1. RuMn2C6N6 (P-31m, No. 162), neutral H interstitial, 30-atom cell: M06-SX calculated widest band gap in the vicinity of the Fermi level 2.641 eV, calculated E_gap (HOMO-LUMO) 2.641 eV, net spin magnetic moment per cell 1 Bohr magnetons, maximum site-projected spin moment 4.625 Bohr magnetons